DFT results

orthorhombic Ni3Fe4V [Immm, #71] by r2SCAN => small-sphere absorption in water over the 400–700 nm range 10 μm²/μm³, small-sphere absorption in water over the 700–1350 nm range 3.4 μm²/μm³
rhombohedral Y4Ba3O9 [R32, #155], holes by r2SCAN + spin-orbit coupling => S (600 K, doping 1e+18 cm⁻³) 811 μV K⁻¹, S (600 K, doping 1e+19 cm⁻³) 612 μV K⁻¹, S (600 K, doping 1e+20 cm⁻³) 415 μV K⁻¹, S (600 K, doping 1e+21 cm⁻³) 222 μV K⁻¹
tetragonal Au2Ca2Ba [I4/mmm, #139] by r2SCAN => computed energy band gap 0.0 eV
LaIrSb2 [Cmmm] by r2SCAN+rVV10 => Fermi-level density of states 0.12 per eV per atom
tetragonal Bi2OSe2 [P4/nmm, #129] by rev-vdW-DF2 => ΔHf -0.7 eV per atom
L12 PtNi3, tungsten dissolved at low concentration by r2SCAN (remark: it replaces Ni; with a chemical potential of -0.05 eV for the replaced atom) => enthalpy of dissolution of the solute from its elemental form -0.22 eV
cubic AlCo6Sc12 [Im-3, #204] by r2SCAN => magnetic Curie temperature 210 K, T_ord (mean field) 307 K, Weiss temperature θW 307 K
tetragonal La4Sb2Te [I-42d, #122] by r2SCAN+rVV10 => worst-axis resistivity scaling figure of merit ρ0 × λ 32.1 ×10⁻¹⁶ Ω m²